Calculations on a neutral P-on-Ga antisite (site 2 of 2) in In3Ga3Al2P8 (P-4) (32-atom cell) with AM05 (remark: doubtful) yield a calculated maximum gap around the Fermi energy of 0.422 eV.

With hybrid DFT (HSE06), we obtain for antimony replacing magnesium in MgVO3 (Cmcm) (25% Sb substitution) (remark: doubtful) a calculated maximum gap around the Fermi energy of 2.901 eV.

Calculations on Na2Al2SSe3 (C2) with hybrid DFT (HSE06) yield a calculated maximum gap around the Fermi energy of 3.866 eV and a calculated HOMO-LUMO energy gap ΔEHL of 3.866 eV.

With DFT (LDA), we obtain for neutral antisite phosphorus on the indium sublattice (next to 4 As) in In2Al3PAs4 (P1) (simulation box of 30 atoms) (remark: doubtful) a calculated maximum gap around the Fermi energy of 0.382 eV.

With DD-RSH-CAM, we obtain for gold replacing molybdenum in strontium molybdate (C2/c) (1 out of 4) a calculated maximum gap around the Fermi energy of 3.186 eV, a calculated HOMO-LUMO energy gap ΔEHL of 3.186 eV, a cell spin magnetic moment of 3 μ_B and a largest single-site spin moment (m_max) of 0.767 μ_B.

With DD-r²SCANH, we obtain for niobium replacing silicon in CdI2-type silicon disulfide (P-3m1) (1 out of 9) a calculated maximum gap around the Fermi energy of 1.144 eV, a calculated HOMO-LUMO energy gap ΔEHL of 0.000 eV, a cell spin magnetic moment of 1 μ_B and a largest single-site spin moment (m_max) of 0.615 μ_B.

With DFT (r2SCAN), we obtain for indium replacing zinc (site 1 of 2) in Zn2SnSiAs4 (I-4) (1 out of 8) a calculated maximum gap around the Fermi energy of 0.778 eV and a calculated HOMO-LUMO energy gap ΔEHL of 0.000 eV.

With HSE06+D3(BJ), we obtain for TiAl2Br8 (C2/c) (remark: doubtful) a calculated maximum gap around the Fermi energy of 2.850 eV.